Compound; Symmetry; System; Theory; Remark; First plasmon energy Ep (best-conducting or mean polarisation) [eV]
LiSn; Pm3̄m, no. 221; wavelength: 800, thickness: 10; PBEsol, for the best-conducting or the mean polarisation; -; 13.28
LuPd₂Zn; Fm3̄m, no. 225; -; r2SCAN, for the best-conducting or the mean polarisation; -; 12.80
Ga₄Al₆Sn; I4/mmm, no. 139; wavelength: 633, thickness: 10; PBE, for the best-conducting or the mean polarisation; -; 14.20
ThBi₄Te; P4/nmm, no. 129; -; r2SCAN, for the best-conducting or the mean polarisation; -; 15.53
ThSi2-type BaGe₂; I4₁/amd, no. 141; -; r2SCAN, for the best-conducting or the mean polarisation; above a zero of ε1 at 0.59 eV that is too damped to count; 11.73
Y₂SnTe₅Se₂; Cmcm, no. 63; -; r2SCAN+rVV10, for the best-conducting or the mean polarisation; above a zero of ε1 at 3.58 eV that is too damped to count; 16.75
ullmannite-type NiSbSe; -; -; r2SCAN, for the best-conducting or the mean polarisation; -; 19.34
CdSb₈As; R3̄m, no. 166; -; r2SCAN+rVV10, for the best-conducting or the mean polarisation; -; 16.55
LiGe; I4₁/amd, no. 141; -; r2SCAN, for the best-conducting or the mean polarisation; above a zero of ε1 at 1.54 eV that is too damped to count; 15.48
Nb₆PdHg; Pm3̄, no. 200; wavelength: 633, thickness: 10; r2SCAN, for the best-conducting or the mean polarisation; -; 20.44
Mg₃Pt₃Ge₂Bi; I4̄m2, no. 119; -; r2SCAN, for the best-conducting or the mean polarisation; -; 15.58
SrPbI; P4/nmm, no. 129; -; r2SCAN+rVV10, for the best-conducting or the mean polarisation; -; 2.60